First-principles data

Crystal; Symmetry; Functional; Result
Mg1 Ni5 P2; #71; r²SCAN; volume of the unit cell (Z = 2) 193.5 Å³
Co5Al4Pb; P4/mmm; MACE-MPA-0 (machine-learned potential); "volume of the unit cell (10 atoms) 128.3 Å³; volume per atom 12.83 Å³"
Pd7 Sn1; #225; r2SCAN+SOC; "volume of the unit cell 494.6 Å³; number of formula units Z 4"
In2 Sb2 Se1 Te5; #8; PET-OMat-S (machine-learned potential); "volume of the unit cell 685.0 Å³; number of formula units Z 2"
Ir3 Pd1 Y4; #123; r2SCAN+SOC; "volume of the unit cell 162.1 Å³; number of atoms in the cell 8"
B1 Fe1 H2 O6 P1; #154; r2SCAN+U; volume of the unit cell (Z = 6) 622.4 Å³
matlockite (PbFCl); -; DFT-LDA; "volume of the unit cell 114.0 Å³; number of formula units Z 2; volume per atom 19.00 Å³"
Hf2 P2 Ti3; #12; r²SCAN; "volume of the unit cell 231.3 Å³; number of formula units Z 2; volume per atom 16.52 Å³"